Simulation summary

compound; method; minimum atom–atom distance between film and substrate [angstrom]
monoclinic Ag2SiS3(10-1)/cubic Si(111) junction; r2SCAN+rVV10; 2.20